First-principles data

- C9H16O in P3_1: r²SCAN+rVV10 energy separation between the two highest valence bands 0.00 eV